compound, functional, calculated minimum direct energy gap [eV]
6H hexagonal perovskite BaFFeO₂, hybrid DFT (HSE06), 3.89